Calculated properties

CsRb4SbTe (space group P4/mmm) was studied in r²SCAN+rVV10, where its total magnetic moment per atom equals 0.00 μB per atom.

Within r²SCAN, NaSc(SO4)2 (space group C2/m) is found to have a total magnetic moment per atom of 0.00 μB per atom.

Within r²SCAN+rVV10, KNb2Cl11 (space group P-1) is found to have a total magnetic moment per atom of 0.00 μB per atom.

Within r²SCAN+rVV10, In3SbTe2 (space group P-3m1) is found to have a total magnetic moment per atom of 0.00 μB per atom.

chromium difluoride (CrF2) (space group P2_1/c) was studied in r²SCANh, where its total magnetic moment per atom equals 0.00 μB per atom.

Within r²SCAN, Y2OsAl4Ge2 (space group I4/mmm) is found to have a total magnetic moment per atom of 0.00 μB per atom.

WMnSb (space group F-43m) was studied in r²SCAN, where its total magnetic moment per atom equals 0.00 μB per atom.

Within r²SCAN, Li3WO3N (space group Pc) is found to have a total magnetic moment per atom of 0.00 μB per atom.